Computed values

monoclinic Ag$_{2}$CdGeSe$_{3}$Te [Cm, monoclinic] / DFT (LDA) / cell volume 418.7 Å³ / number of atoms in the cell 16